DFT results

We ran r2SCAN+rVV10 on Fm-3m NbN(100) on P-4m2 InGaP2(112) [zincblende (110)] (remark: this method failed a lab check: work of separation) and found that its work of separation is 1.28 J/m^2.

When K₂PtAs₂ in Cmcm, #63 is calculated with r2SCAN + SOC (remark: The undoped crystal's own electrons and holes change the coefficient by 10 μV/K or more up to 10¹⁸ per cm³ at 300 K, up to 10²⁰ at 600 K and up to 10²⁰ at 900 K, and the second set's often at heavier doping and lower temperature too. Those values hang on the gap, and on giving electrons and holes the same relaxation time. r2SCAN usually makes a gap too narrow. HSE06 gives these bands a gap of 0.86 eV), the intrinsic Seebeck coefficient along the c axis at 300 K is 644 uV/K, the intrinsic Seebeck coefficient along the c axis at 600 K is 385 uV/K and the intrinsic Seebeck coefficient along the c axis at 900 K is 289 uV/K.

When the (100) face of YPt₂Cu in I4/mmm, #139 (film 10.2 angstroms in thickness) is calculated with HSE, the workfunction is 3.64 eV.

When Pt₂TaTe₆ in C2/m, #12 is calculated with vdW-DF3-opt1 (remark: doubtful: it includes the strain energy of another functional's geometry), the heat of formation is -0.21 eV atom⁻¹.

We ran r2SCAN with HSE06's shift on melt-quenched amorphous Zn₀.₇In₀.₃O₁.₁₅ (remark: a learned potential made the glass) and found that its index of refraction (n) for 633 nm light is 2.150.

When Zr₂Ti₂Si₃GeTe₄ in C2, #5 is calculated with r²SCAN (remark: doubtful: it includes the strain energy of another functional's geometry), the heat of formation is -0.75 eV atom⁻¹.

When melt-quenched amorphous Hf₀.₆La₀.₂₇Si₀.₁₃O₁.₈₆₅ is calculated with r2SCAN+rVV10 (remark: a learned potential made the glass), the harmonic specific heat at 500 K is 0.356 J/g·K and the harmonic specific heat at 600 K is 0.368 J/g·K.

We ran perturbation theory (r2SCAN) on In₄Al₄SnSiTe₈ in P4̄, #81 (temperature: 600, bands: hse06, carriers: electrons, doping: 19) and found that its ε∞ (AMSET input) is 9.3.